[r2SCAN] calcium nickel germanide (Ca2NiGe2) (C2/m): unit cell volume (Z = 4) = 413.2 Å³
[vdW-DF-C09] zinc-blende GaN (F-43m): unit cell volume (Z = 4) = 92.63 Å³
[MACE-MPA-0+D3(BJ) (machine-learned potential)] alpha-PbO2-type germanium oxide: unit cell volume = 112.8 Å³, number of atoms in the cell = 12
[N12] MgGePAs (R3m): unit cell volume (hexagonal axes) = 279.2 Å³, number of formula units Z = 3
[HSE06] MoZn8 intermetallic (I4/mmm): unit cell volume (Z = 2) = 262.3 Å³
[r2SCAN] lanthanum ruthenium carbide (LaRu2C2) (Fddd): unit cell volume = 564.4 Å³, number of formula units Z = 8
[optB86b-vdW] ordered Hf0.25Zr0.75O2 (Cmmm): unit cell volume (24 atoms) = 262.6 Å³
[AM05] lanthanum cobalt nickel selenide (La2CoNiSe6) (R-3): unit cell volume (hexagonal axes, Z = 3) = 615.6 Å³